At the r²SCAN level, trigonal Ru3TiB2 [P3m1] shows a theoretical density of 9.22 g/cm3, an E_compound − E_competing phases of 102 meV per atom, a cohesive energy per atom of 6.45 eV atom⁻¹ and a density of states at the Fermi level of 0.52 per eV per atom.
Experimentally, Na2O2 (P-62m) has a density of 2.55 g/cm³ (hexagonal). At the r²SCAN level, hexagonal sodium peroxide (Na2O2) [P-62m] shows a theoretical density of 2.67 g/cm3, an E_compound − E_competing phases of -72 meV per atom and a cohesive energy per atom of 3.16 eV atom⁻¹.
At the r²SCAN level, rhombohedral Al3Rh4Sc [R-3m] shows a theoretical density of 7.974 g/cm3, a mean nearest-neighbour distance of 2.563 Å, a lattice constant a of 4.295 Å, a c lattice constant of 21.02 Å and an average distance from the Al site to its first coordination shell of 2.758 Å.
At the r²SCAN level, non-crystalline Fe49Co31B20 (remark: a learned potential made the glass) shows a mass per unit volume of 7.71 g/cm3.
At the r²SCAN level, MgMoCo [P63/mmc] shows a theoretical density of 6.87 g/cm3, an E_compound − E_competing phases of 336 meV per atom, a cohesive energy per atom of 3.69 eV atom⁻¹ and a density of states at the Fermi level of 0.53 per eV per atom.
At the r²SCAN level, cubic Ru4Ti3Ta [Im-3m] shows a theoretical density of 10.22 g/cm3, a mean nearest-neighbour distance of 2.679 Å, a lattice constant a of 6.187 Å, an average distance from Ti to its 8 nearest neighbors of 2.679 Å and an average distance from Ta to its 8 nearest neighbors of 2.679 Å.
According to r²SCAN, monoclinic Fe29Tb4Si5 [C2/m] has a theoretical density of 7.76 g/cm3, an E_compound − E_competing phases of 69 meV per atom and a density of states at the Fermi level of 0.75 per eV per atom.
At the r²SCAN level, Mn5FeCr6N12 [Cmmm] shows a theoretical density of 6.23 g/cm3, an E_compound − E_competing phases of 21 meV per atom, a cohesive energy per atom of 4.80 eV atom⁻¹ and a density of states at the Fermi level of 0.16 per eV per atom.
At the r2SCAN+rVV10 level, SiO2-SrO glass (molar ratio 61:39) (remark: a learned potential made the glass) shows a density (d) of 3.363 g/cm3, a Young's modulus E of 63.954 GPa, a cation coordination number (mean) of 5.152, an average bond length of 2.139 Å and an energy of formation from the elements of -3.153 eV atom⁻¹.
At the GGA-PBEsol level, rhombohedral Mn12Si5 [R32] shows a theoretical density of 6.952 g/cm3, a mean nearest-neighbour distance of 2.326 Å, a lattice constant a of 6.585 Å, a c lattice constant of 15.26 Å and an average distance from the Si site to its first coordination shell of 2.478 Å.
At the r²SCAN level, non-crystalline Ni85Ta9P6 (remark: a learned potential made the glass) shows a density (d) of 10.016 g/cm3 and an energy of formation from the elements of -0.088 eV atom⁻¹.
According to LAK, cubic Na2KP [Fm-3m] has a theoretical density of 2.15 g/cm3 and an E_compound − E_competing phases of 30 meV per atom.